Simulation summary

Task: estimate the r²SCAN+rVV10 result for Cs2ScInBr6 (P-6m2).
Answer: ΔH_f -1.7 eV/atom